Computed values

monoclinic Fe4Co (C2/m, #12); MEAM (force field); cell volume V (Z = 2) 116.6 Å³; volume per atom 11.66 Å³
rocksalt LaAs; MACE-MPA-0 (machine-learned potential); unit-cell volume 238.7 Å³; number of formula units Z 4
tetragonal Ta4NbGe3 (I4/mcm, #140); r2SCAN; conventional cell volume 527.4 Å³; number of formula units Z 4
monoclinic CsSrNbS4 (P2_1/m, #11); r2SCAN+rVV10; volume of the conventional unit cell (Z = 2) 433.3 Å³
triclinic C12H10Cl2HgN2O4 (P-1, #2); HSE06+D3; volume of the unit cell 353.2 Å³; number of atoms in the cell 31
Fe7InN2 (P4/mmm); PBEsol; unit-cell volume 106.3 Å³; number of atoms in the cell 10
monoclinic U2O2Cl5 (C2/m, #12); r2SCAN; volume of the conventional unit cell (36 atoms) 976.3 Å³
trigonal Y2BiI2 (P-3m1, #164); r2SCAN+rVV10; conventional cell volume 176.2 Å³; number of formula units Z 1; volume per atom 35.25 Å³
trigonal ZnPb2SnO5 (P3m1, #156); rev-vdW-DF2; cell volume 144.4 Å³; number of formula units Z 1
TiMoCS (P-6m2); PBE; volume of the conventional unit cell 101.6 Å³; number of formula units Z 2
triclinic Ga2Al2TeSe5 (P1, #1); r2SCAN; volume of the conventional unit cell 268.6 Å³; number of formula units Z 1; volume per atom 26.86 Å³
monoclinic Co10CuPd (Cm, #8); EAM (force field); cell volume 276.8 Å³; number of atoms in the cell 24; volume per atom 11.53 Å³
tetragonal Cs2GeCl5Br (I4mm, #107); PBEsol+D3; conventional cell volume 508.4 Å³; number of formula units Z 2
orthorhombic Rb2Au2I3Cl3 (Fmm2, #42); BLYP+D3; volume of the unit cell 1520 Å³; number of formula units Z 4
alpha-Bi2O2(SeO3) (Aem2, #39); r2SCAN+rVV10; volume of the conventional unit cell (Z = 8) 1007 Å³
hexagonal Co3InSn2 (P6/mmm, #191); r2SCAN; unit cell volume 103.0 Å³; number of atoms in the cell 6